Calculated properties

When NpNF in Pmmn is calculated with HSE06, the computed band gap is 1.79 eV.

When a silver vacancy defect (v_Ag) in Ba4AgAuO6 in Cmcm (in the growth that favours it most) is calculated with r²SCAN with HSE06 band edges (remark: further charges may be stable), the formation energy ΔEf with the Fermi level at the center of the bandgap is 0.48 eV.

When La3Cu2Zn2Si4 in Immm is calculated with r2SCAN, the ε″ (interband, 0.5 eV) is 32, the ε″ (interband, 0.75 eV) is 27, the ε″ (interband, 1 eV) is 22, the ε″ (interband, 1.25 eV) is 20, the ε″ (interband, 1.5 eV) is 19 and the ε″ (interband, 2 eV) is 20.

We ran r2SCAN on Ag(AsF6)F in Imma and found that its G is 5.9 GPa, its elastic modulus is 15.1 GPa, its Poisson ratio is 0.29, its crystal density is 3.80 g/cm^3, its B is 7.6 GPa and its universal elastic anisotropy index is 6.9.

When YZn3Co2 in Cmmm is calculated with WC, the DOS within ~0.2 eV of EF is 0.718 states/eV per atom, the spin polarisation in the vicinity of the Fermi level is -26.49 % and the largest atomic spin magnetic moment is 1.066 μ_B.

When CaLu2S4 in Pnma is calculated with r2SCAN, the G is 38.7 GPa, the elastic modulus is 98.2 GPa, the Poisson ratio is 0.27, the crystal density is 5.45 g/cm^3, the B is 70.7 GPa and the universal elastic anisotropy index is 0.37. Experimentally, CaLu2S4 (Pnma) has a density of 5.43 g/cm³ (Yb3S4 type, X-ray density, X-ray diffraction).

When NaLiZnTe2 in P3m1 is calculated with mTASK, the electron band mass is 0.20 m0.

We ran PBEsol+DMFT at 600 K on MgCd2FeSn2O8 in Pmc21 and found that its magnetic-ion contribution to the states at the poorer edge of the DMFT gap (0 if there is no gap or a wide band sets it) is 1 %.